Computed values

RbZn(HSeO3)2Br (space group P2/c, no. 13) by r²SCAN → phonon free energy Fph(50 K) 94 meV atom⁻¹, phonon free energy Fph(100 K) 90 meV atom⁻¹, phonon free energy Fph(200 K) 76 meV atom⁻¹, phonon free energy Fph(298 K) 54 meV atom⁻¹, phonon free energy Fph(600 K) -46 meV atom⁻¹, phonon free energy Fph(1000 K) -231 meV atom⁻¹
Na2U3S8 (space group C2/m, no. 12) by r2SCAN+rVV10 → μ_0M_s 0.066 T
Fr3PaF8 (space group I4/mmm, no. 139) by r²SCAN → hull distance 0.0 meV atom⁻¹, D_calc 6.19 g cm⁻³, DFT+SOC formation energy -3.598 eV atom⁻¹
CuOF2 (space group C2/m, no. 12) by r2SCAN+rVV10 → elastic shear modulus 13.8 GPa, tensile modulus 35.8 GPa, lateral contraction ratio ν 0.30, D_calc 3.92 g cm⁻³, bulk modulus −V(∂P/∂V) 20.0 GPa, universal elastic anisotropy (AU) 7.3
CaMnRuO6 (space group P312, no. 149) by r2SCAN+U → spectral width of the indefinite-permittivity range 0.00 eV, average imaginary part of the interband relative permittivity (800–2500 nm) 3.1
PdSbSe (space group P213, no. 198) by PBEsol+SOC → superconducting pairing gap 0.017 meV, London penetration depth λL 72 nm, coherence length ξ 3900 nm, γ (with electron-phonon mass enhancement) 4.3 mJ/(K² mol of formula units), DOS at EF summed over both spin channels 0.45 per eV per atom, ħω_p 3.2 eV
BaAuSb3 (space group P21/m) by r2SCAN+rVV10 → compression modulus 52 GPa
V6NiRh5 (space group Immm, no. 71) by r²SCAN → g(EF) 0.75 per eV per atom
CaCuCrTe3 (space group P21/m, no. 11) by r2SCAN+rVV10 → calculated minimum direct band gap 0.31 eV, calculated band gap including spin-orbit coupling 0.00 eV
PaOTe (space group P4/nmm, no. 129) by HSE → max abs(m) in Pa atomic spheres 0.82 μB
In4GeSb2Se (space group I-42m), on the lattice of In4GeSb2Te by r²SCAN → frequency of the lowest Γ-point optical mode (negative values denote imaginary frequencies) 45.25 cm^-1
HfZrN (space group P3m1, no. 156) by r²SCAN → C11 328 GPa, C12 50.7 GPa, C13 94.3 GPa, C33 342 GPa, C44 53.4 GPa, C14 40.4 GPa